[rVV10] HMnCl3 (P-1, #2), 2D slab, N = 2 layers (remark: not the ground state): surface electron affinity = 4.50 eV
[r2SCAN+U] Cr(BF4)2 (C2/c, #15), (11-1) facet, F-terminated, with B beneath, from the bulk band edges: surface electron affinity = 5.09 eV
[r2SCAN] Cu4NiSi2S7 (P1, #1), (-111) facet, Si-terminated, with S beneath, from the bulk band edges: surface electron affinity = 4.38 eV
[LDA] Al2O3 (aluminium oxide) (C2/c, #15), (010) facet, 5.7 Å slab: surface electron affinity = 3.77 eV; vs observed: Al2O3 (phase not stated): surface electron affinity = 1 eV
[HSE06] MoSeTe, sheet: electron affinity = 3.72 eV
[r2SCAN+rVV10] Cu2GaAlTe4 (I-4), (110) surface, ending in CuAlTe2 over CuGaTe2, from the bulk band edges: surface electron affinity = 3.94 eV
[HSE06] Co(BF4)F (C2/c, #15), (110) facet, F-terminated, with BF beneath, from the bulk band edges: surface electron affinity = 4.13 eV
[HSE06] Bi2O2Te (bismuth oxytelluride) (I4/mmm, #139), (103) facet, O-terminated, with Bi beneath, from the bulk band edges: surface electron affinity = 4.15 eV
[AM05] Ca2AsI (R-3m, #166), (11-20) facet, 6.5 Å slab: surface electron affinity = 2.32 eV
[HSE06] thortveitite-type Sc2Ge2O7 (C2/m), (010) surface, ending in Sc over 2 O, from the bulk band edges: surface electron affinity = 1.84 eV
[HSE06] Nowotny–Juza lithium zinc nitride, (110) facet, LiZnN-terminated, with LiZnN beneath, from the bulk band edges: surface electron affinity = 2.29 eV
[HSE06] K4P2S6·4H2O (P21/c), (011) surface, ending in H over O, from the bulk band edges: surface electron affinity = 0.86 eV
[r2SCAN] BaVO2(SeO3)F (Pbca, #61), (100) facet, O-terminated, with V beneath, from the bulk band edges: surface electron affinity = 3.89 eV
[HSE06] SnB2S4 (P21/c), (110) surface, ending in SnB over SnS, from the bulk band edges: surface electron affinity = 3.19 eV
[r2SCAN] KMnO4 (permanganate of potash) (Pnma, #62), (001) facet, O-terminated, with O and K beneath, from the bulk band edges: surface electron affinity = 5.59 eV
[r2SCAN] Sr3ZnPtO6 (R-3c, #167), (01-12) facet, O-terminated, with Sr beneath, from the bulk band edges: surface electron affinity = 1.95 eV
[r2SCAN+rVV10] tetragonal caesium tin iodide, (100) facet, I-terminated, with CsSnI beneath, from the bulk band edges: surface electron affinity = 4.03 eV
[HSE06] HgCd3Te4 (I-42m, #121), (110) facet, Cd2Te2-terminated, with HgCdTe2 beneath, from the bulk band edges: surface electron affinity = 4.43 eV
[r2SCAN] Sc7BCl12 (R3, #146), (21-31) facet, Cl-terminated, with Cl and Cl beneath, from the bulk band edges: surface electron affinity = 3.62 eV
[HSE06] SrFe3(P2O7)2 (P21/c, #14), (010) facet, terminated by O (out of FeO2), with O, P, O, FeO (out of FeO2) and O beneath, from the bulk band edges: surface electron affinity = 3.50 eV
[HSE06] Zr3Pd4Bi2Sb2 (I-42m), (001) surface, ending in half a plane of ZrBi2 over 2 Pd, from the bulk band edges: surface electron affinity = 3.75 eV
[HSE06] Sr2Ca(PO4)2 (R-3m, #166), (10-11) facet, terminated by a half-occupied layer of Ca, with Sr beneath, from the bulk band edges: surface electron affinity = -1.38 eV
[r2SCAN] LaSi2P6 (Cmc21, #36), (110) facet, P-terminated, with 2 P beneath, from the bulk band edges: surface electron affinity = 4.00 eV
[HSE06] SnGeO4 (Cmmm), (110) surface, ending in O over Sn, from the bulk band edges: surface electron affinity = 6.46 eV